Calculated properties

At the hybrid DFT (HSE06) level, AlGa4AgSe8 (space group P-42m) (on the lattice of AgIn4AlSe8) shows a conduction-band effective mass of 0.18 m₀. At the HSE06 + spin-orbit coupling level, ScCuBaS3 (space group Cmcm) shows an intrinsic Seebeck coefficient along the a axis at 900 K of -318 μV K⁻¹, an intrinsic Sbb(900 K) of -495 μV K⁻¹ and an undoped thermopower at 900 K with ∇T along c of 166 μV K⁻¹.